Calculated properties

Formula & Space group & Method & Remark & Result \\
\hline
TaPd2Cu & Fmmm & PBEsol & doubtful: it relaxed to a cell whose proportions differ from the given one's by over 8% & cell volume V 229.5 Å³; number of atoms in the cell 16; volume per atom 14.34 Å³ \\
rubidium silver gallium fluoride RbAgGaF5 & Pmmm & r2SCAN+D4 & - & cell volume V 130.2 Å³; number of formula units Z 1 \\
B2 Ca1 Ga2 O7 & R32 & SevenNet-l3i5 (machine-learned potential) & - & cell volume V (hexagonal axes) 510.5 Å³; number of formula units Z 3 \\
platinum cobalt silicide PtCoSi & F-43m & r²SCAN & - & cell volume V (12 atoms) 163.2 Å³ \\
Cd4 Hg1 S4 Se1 & R3m & r²SCAN & - & cell volume V (hexagonal axes) 785.4 Å³; number of formula units Z 3; volume per atom 26.18 Å³ \\
H1 O5 P1 Pt1 & P-1 & r²SCAN & - & cell volume V (16 atoms) 168.5 Å³; volume per atom 10.53 Å³ \\
lithium palladium silicide Li2Pd2Si & I4/mmm & r2SCAN+rVV10 & - & cell volume V 139.2 Å³; number of formula units Z 2 \\
B1 S3 Tl3 & P21/m & r2SCAN+rVV10 & - & cell volume V (Z = 2) 345.7 Å³ \\
Cd3Zn2STe4 & R3m & PBEsol & - & cell volume V (hexagonal axes) 892.8 Å³; number of formula units Z 3 \\
Ga7 P6 Sb1 & R3m & PBEsol & - & cell volume V (hexagonal axes) 890.4 Å³; number of atoms in the cell 42; volume per atom 21.20 Å³ \\
CuN3 & I41/amd & r²SCAN & - & cell volume V 403.5 Å³; number of formula units Z 8 \\
intermetallic HfNi6Zn & P-6m2 & HSE06 & doubtful & cell volume V 96.84 Å³; number of atoms in the cell 8 \\
KNa2P & Pmmn & PBEsol & - & cell volume V (8 atoms) 219.7 Å³ \\
LaTh3Cr8Si8 & P4/mmm & PBEsol & - & cell volume V 338.4 Å³; number of atoms in the cell 20; volume per atom 16.92 Å³ \\
orthorhombic BaCl2 & Pnma & PBEsol & - & cell volume V 340.6 Å³; number of formula units Z 4 \\
defect stannite HgIn2Te4 & - & PBE & - & cell volume V (14 atoms) 517.2 Å³ \\